{"formula": "orthorhombic calcium zirconium trioxide", "sg": "Pnma", "case": "O monovacancy, site 4c at 0.46 0.25 0.61", "xc": "HSE06", "remark": "further charges may be stable", "zero-phonon line for hole capture in charge state +1 [eV]": 3.72, "Franck–Condon shift for hole capture at charge +1 [eV]": 1.04, "average vibrational quantum for hole capture by a center of charge +1 [meV]": 56, "Huang–Rhys factor (lower bound) for hole capture in the +1 charge state": 18.4, "classical barrier height E_b for nonradiative h⁺ capture at q = +1 [eV]": 1.73, "PL band maximum ħω_max for radiative capture of a VBM hole in charge state +1 [eV]": 2.68}
{"formula": "SnAlAu2Ba", "sg": "P4/nmm", "xc": "optB88-vdW", "density of electronic states g(E) within roughly 0.4 eV on either side of the Fermi level [states/eV per atom]": 0.475}
{"formula": "HfRb4Se4", "sg": "I-42m", "case": "+2.25% biaxial strain in the (001) plane, other dimensions held", "xc": "r2SCAN", "total energy per atom referenced to zero strain [meV atom⁻¹]": 3.778, "average in-plane normal stress (+ tensile, − compressive) [GPa]": 0.541}
{"formula": "CuIrYGe2", "sg": "I-4m2", "xc": "r2SCAN", "zz component of the Y electric-field-gradient tensor in its principal axis system [×10²¹ V/m²]": -1.94, "Y-site field-gradient asymmetry parameter": 0.00, "zz component of the Cu electric-field-gradient tensor in its principal axis system [×10²¹ V/m²]": 3.13, "Cu-site field-gradient asymmetry parameter": 0.00, "size of the Cu NMR quadrupolar coupling C_Q [MHz]": 16.7, "max. NQR freq. (Cu) [MHz]": 8.33}
{"formula": "Pd5Au2Zn", "sg": "I4/mmm", "xc": "r2SCAN", "11 component of the elastic stiffness tensor in Voigt notation [GPa]": 242, "12 component of the elastic stiffness tensor in Voigt notation [GPa]": 116, "13 component of the elastic stiffness tensor in Voigt notation [GPa]": 156, "33 component of the elastic stiffness tensor in Voigt notation [GPa]": 213, "44 component of the elastic stiffness tensor in Voigt notation [GPa]": 73.8, "66 component of the elastic stiffness tensor in Voigt notation [GPa]": 35.0}
{"formula": "Pb2MgCl6", "sg": "P42/mnm", "xc": "r2SCAN+rVV10", "effective mass of electrons in the (001) plane [mₑ]": 1.4, "effective mass of electrons along the crystallographic c axis [mₑ]": 0.74}
{"formula": "RuCu3Al2", "sg": "Cmmm", "case": "on the lattice of NiCu3Al2", "xc": "r2SCAN", "remark": "without LO-TO splitting", "highest Γ-point phonon frequency [cm^-1]": 372}
{"formula": "PaZnBr6", "sg": "C2/m", "xc": "r2SCAN+rVV10", "energy above the convex hull [meV atom⁻¹]": 71, "E_coh [eV atom⁻¹]": 3.54, "calculated density [g/cm^3]": 5.20, "E_form (SOC) [eV atom⁻¹]": -1.358}
{"formula": "Mn2I5Cl", "sg": "Pm", "xc": "r2SCAN+U+rVV10", "ΔE_f [eV atom⁻¹]": -0.6}
{"formula": "Ga5As2PS3", "sg": "Pmm2", "case": "electrons", "xc": "HSE06 + SOC", "absolute Seebeck coefficient S(T = 300 K) at doping level N = 1e+18 cm⁻³ [μV/K]": -306, "absolute Seebeck coefficient S(T = 300 K) at doping level N = 1e+19 cm⁻³ [μV/K]": -149, "absolute Seebeck coefficient S(T = 300 K) at doping level N = 1e+20 cm⁻³ [μV/K]": -57}
{"formula": "MnBaGe", "sg": "P4/nmm", "xc": "r2SCAN", "real permittivity ε′ at 633 nm": 12, "absorptive part ε_2 of the complex permittivity for 633 nm light": 15}
{"formula": "Sr5O4", "sg": "I4/mmm", "xc": "r2SCAN", "V/N [Å³/atom]": 23}
{"formula": "LaClF2", "sg": "Cmcm", "xc": "HSE06", "calculated electronic band gap [eV]": 6.7}
{"formula": "PaSi2", "sg": "P6/mmm", "xc": "r2SCAN", "zz component of the Si electric-field-gradient tensor in its principal axis system [×10²¹ V/m²]": -2.25, "Si-site field-gradient asymmetry parameter": 0.00}
{"formula": "RuYSi", "sg": "P4/nmm", "xc": "PBEsol", "density of electronic states g(E) within roughly 0.2 eV on either side of the Fermi level [states/eV per atom]": 0.674, "Hill-averaged shear modulus G_H [GPa]": 62.62, "E_Hill [GPa]": 158.6, "elastic stiffness constant C11 [GPa]": 220.2, "elastic stiffness constant C12 [GPa]": 76.92, "elastic stiffness constant C13 [GPa]": 72.22}
{"formula": "Sr6Te2S3Se", "sg": "C2", "xc": "r2SCAN", "V/N [Å³/atom]": 31}
{"formula": "UAc3Ce2N6", "sg": "C2/m", "xc": "r2SCAN", "Ac 5f electron count per atom (filled states)": 0.3, "centre of gravity of the occupied Ac 5f states with respect to the Fermi energy [eV]": -2.66, "U 6d electron count per atom (filled states)": 1.8, "centre of gravity of the occupied U 6d states with respect to the Fermi energy [eV]": -3.52, "U 5f electron count per atom (filled states)": 2.6, "centre of gravity of the occupied U 5f states with respect to the Fermi energy [eV]": -1.77}
{"formula": "Al5AuIrLa", "sg": "Imm2", "xc": "r2SCAN", "d_NN(Ir–Al) [Å]": 2.37, "d_NN(Au–Al) [Å]": 2.46, "d_NN(La–Au) [Å]": 3.29}
{"formula": "CaVO(AsO4)", "sg": "P21", "xc": "r2SCAN", "hole effective mass along the a axis [mₑ]": 0.51}
{"formula": "Ta0.65Al0.27Hf0.08O2.19 glass", "xc": "r2SCAN+rVV10", "remark": "a learned potential made the glass; this method failed its lab check; its conductivities tend to be low", "κ_AF(300 K) [W/(m·K)]": 0.681, "thermal diffusivity α at 300 K [mm²/s]": 0.307}
{"formula": "ScLaSrO4", "sg": "Cmc21", "case": "hole-type charge carriers", "xc": "r2SCAN + SOC", "absolute Seebeck coefficient S(T = 300 K) at doping level N = 1e+18 cm⁻³ [μV/K]": 603, "absolute Seebeck coefficient S(T = 300 K) at doping level N = 1e+19 cm⁻³ [μV/K]": 406, "absolute Seebeck coefficient S(T = 300 K) at doping level N = 1e+20 cm⁻³ [μV/K]": 218, "absolute Seebeck coefficient S(T = 300 K) at doping level N = 1e+21 cm⁻³ [μV/K]": 98}
{"formula": "Bi2O5S", "sg": "P1", "case": "hole-type charge carriers", "xc": "r2SCAN + SOC", "highest power factor normalised by the relaxation time at 300 K [×10¹⁰ W/(m K² s)]": 5.5, "highest power factor normalised by the relaxation time at 600 K [×10¹⁰ W/(m K² s)]": 16, "highest power factor normalised by the relaxation time at 900 K [×10¹⁰ W/(m K² s)]": 27}
{"formula": "CdRb2PH", "sg": "P21/m", "xc": "r2SCAN+rVV10", "CBM effective mass [mₑ]": 0.41}
{"formula": "SnAuPd4", "sg": "C2/m", "case": "-0.75% uniaxial strain along [001]", "xc": "SevenNet-0 (machine-learned potential)", "remark": "without LO-TO splitting", "highest Γ-point phonon frequency [cm^-1]": 156}